CaCdSe2 (Pmn21) by DFT (r2SCAN) → E_f -1.51 eV/atom
CaZn7O8 (P3m1) by DFT (r2SCAN) (remark: signs depend on the cell's orientation) → electronic contribution to the Pockels coefficient r33 3.90 pm/V, electronic contribution to the Pockels coefficient r51 -1.02 pm/V, electronic contribution to the Pockels coefficient r13 -1.02 pm/V, electronic contribution to the Pockels coefficient r22 0.41 pm/V
AgHg2GaS2Se2 (Cm) by LMBJ → computed smallest valence-to-conduction band gap at the same k-point 0.779 eV
cesium tetraperoxotungstate (P21/c) by hybrid DFT (HSE06) → computed direct gap E_g^dir 4.25 eV, computed band gap in the presence of spin-orbit coupling 4.20 eV, computed lowest direct energy gap with spin–orbit effects 4.24 eV
BaTaN3 (Cmcm) by DFT (PBEsol) → E_f -0.86 eV/atom
CaPdSeO6 (P312) by DFT (r2SCAN) → rms vibrational amplitude of oxygen in the c direction at 298 K 0.088 angstrom, rms displacement of O perpendicular to c at 298 K 0.077 angstrom
La2GeSe (I41/amd) by hybrid DFT (HSE06) → computed VBM–CBM gap 0.00 eV
(110) SrLaPd4 surface (F-43m), terminated by SrLaPd2 over 2 Pd by DFT (r2SCAN) → work function 2.64 eV
(101) CdBeTe2 surface (I-42d), terminated by a half layer of Te over Cd by r2SCAN+rVV10 → E_surf 0.56 J m⁻²
non-crystalline C–H (95 at.% C and 5 at.% H, ρ = 3.084 g/cm³) by r2SCAN+rVV10 (remark: a learned potential made the glass; the glass is under strong stress) → p 11.7 GPa
La9In4 (I4/m), (210) surface by DFT (r2SCAN) → work function 2.91 eV
Ag2CdSiSe4 (I-42m), Fe-for-Cd substitution by r2SCAN+rVV10 with HSE06 band edges → number of unpaired electrons (q = +1) 5, number of unpaired electrons (q = 0) 4